At the an optimally tuned hybrid (PBE-based) level, tetragonal BiOBr (space group P4/nmm) shows an optimally tuned αSR of 34.8 % and a ⟨r²⟩ − ⟨r⟩² of the Wannier function used for tuning of 2.38 Å².